crystal & symmetry & method & result \\
\hline
Ca-Cu compound Ca$_{2}$Cu$_{17}$ & R-3m, no. 166 & r2SCAN & imaginary dielectric function ε$_{2}$ (interband only) at 0.5 eV 91; imaginary dielectric function ε$_{2}$ (interband only) at 0.75 eV 47; imaginary dielectric function ε$_{2}$ (interband only) at 1 eV 38; imaginary dielectric function ε$_{2}$ (interband only) at 1.25 eV 16; imaginary dielectric function ε$_{2}$ (interband only) at 1.5 eV 9.2; imaginary dielectric function ε$_{2}$ (interband only) at 2 eV 8.7 \\
Ti4AuInN2 & P-6m2 & r2SCAN & imaginary dielectric function ε$_{2}$ (interband only) at 3 eV 12; imaginary dielectric function ε$_{2}$ (interband only) at 5 eV 10 \\
SrAl3Ge3 & R-3 & r2SCAN & imaginary dielectric function ε$_{2}$ (interband only) at 3 eV 14; imaginary dielectric function ε$_{2}$ (interband only) at 5 eV 13 \\
lanthanum rhodium bismuth antimonide La$_{3}$Rh$_{4}$Bi$_{2}$Sb$_{2}$ & P-3m1, no. 164 & r2SCAN & imaginary dielectric function ε$_{2}$ (interband only) at 3 eV 12; imaginary dielectric function ε$_{2}$ (interband only) at 5 eV 8.2 \\
Li$_{2}$RhPtCd$_{2}$In$_{2}$ & P-4m2, no. 115 & r2SCAN & imaginary dielectric function ε$_{2}$ (interband only) at 3 eV 9.5; imaginary dielectric function ε$_{2}$ (interband only) at 5 eV 5.3 \\
V-Pt-Ga compound V$_{6}$PtGa & Pm-3, no. 200 & r2SCAN & imaginary dielectric function ε$_{2}$ (interband only) at 3 eV 18; imaginary dielectric function ε$_{2}$ (interband only) at 5 eV 9.7 \\
ordered Ba$_{1.5}$Sr$_{1.5}$Au$_{2}$ & Amm2, no. 38 & r2SCAN & imaginary dielectric function ε$_{2}$ (interband only) at 3 eV 1.8; imaginary dielectric function ε$_{2}$ (interband only) at 5 eV 4.9 \\
ScInSn & P21/c & r2SCAN & imaginary dielectric function ε$_{2}$ (interband only) at 3 eV 16; imaginary dielectric function ε$_{2}$ (interband only) at 5 eV 7.6 \\
Lu3Mn3Ga2Si & P-62m & r2SCAN & imaginary dielectric function ε$_{2}$ (interband only) at 3 eV 11; imaginary dielectric function ε$_{2}$ (interband only) at 5 eV 7.7 \\
La-Cu-Au compound LaCu$_{4}$Au$_{8}$ & I4/mmm, no. 139 & r2SCAN & imaginary dielectric function ε$_{2}$ (interband only) at 0.5 eV 105; imaginary dielectric function ε$_{2}$ (interband only) at 0.75 eV 77; imaginary dielectric function ε$_{2}$ (interband only) at 1 eV 55; imaginary dielectric function ε$_{2}$ (interband only) at 1.25 eV 34; imaginary dielectric function ε$_{2}$ (interband only) at 1.5 eV 24; imaginary dielectric function ε$_{2}$ (interband only) at 2 eV 12 \\
Y4C & P-3m1 & r2SCAN & imaginary dielectric function ε$_{2}$ (interband only) at 0.5 eV 26; imaginary dielectric function ε$_{2}$ (interband only) at 0.75 eV 22; imaginary dielectric function ε$_{2}$ (interband only) at 1 eV 14; imaginary dielectric function ε$_{2}$ (interband only) at 1.25 eV 13; imaginary dielectric function ε$_{2}$ (interband only) at 1.5 eV 13; imaginary dielectric function ε$_{2}$ (interband only) at 2 eV 15 \\
Sr-Ag-Au-Al compound Sr$_{2}$AgAu$_{6}$Al & C2/m, no. 12 & r2SCAN & imaginary dielectric function ε$_{2}$ (interband only) at 3 eV 5.7; imaginary dielectric function ε$_{2}$ (interband only) at 5 eV 4.6 \\
aluminum telluride Al$_{3}$Te$_{4}$ & R-3m, no. 166 & r2SCAN+rVV10 & imaginary dielectric function ε$_{2}$ (interband only) at 3 eV 16; imaginary dielectric function ε$_{2}$ (interband only) at 5 eV 14 \\
Ca-Pt-Al compound Ca$_{2}$Pt$_{9}$Al$_{16}$ & Immm, no. 71 & r2SCAN & imaginary dielectric function ε$_{2}$ (interband only) at 0.5 eV 81; imaginary dielectric function ε$_{2}$ (interband only) at 0.75 eV 47; imaginary dielectric function ε$_{2}$ (interband only) at 1 eV 33; imaginary dielectric function ε$_{2}$ (interband only) at 1.25 eV 26; imaginary dielectric function ε$_{2}$ (interband only) at 1.5 eV 22; imaginary dielectric function ε$_{2}$ (interband only) at 2 eV 12 \\
Ti-W compound Ti$_{2}$W$_{5}$ & R-3m, no. 166 & r2SCAN & imaginary dielectric function ε$_{2}$ (interband only) at 3 eV 18; imaginary dielectric function ε$_{2}$ (interband only) at 5 eV 22 \\
hafnium platinum silicide HfPtSi & Pnma, no. 62 & r2SCAN & imaginary dielectric function ε$_{2}$ (interband only) at 0.5 eV 25; imaginary dielectric function ε$_{2}$ (interband only) at 0.75 eV 19; imaginary dielectric function ε$_{2}$ (interband only) at 1 eV 19; imaginary dielectric function ε$_{2}$ (interband only) at 1.25 eV 23; imaginary dielectric function ε$_{2}$ (interband only) at 1.5 eV 29; imaginary dielectric function ε$_{2}$ (interband only) at 2 eV 23 \\